Calculated properties

Au2PdNi3Ta2 (space group #72), Ibam order with 25% unlike pairs
functional: LDA
remark: doubtful: it includes the strain energy of another functional's geometry
energy per atom referenced to the C222 atomic arrangement: -36.84 meV/atom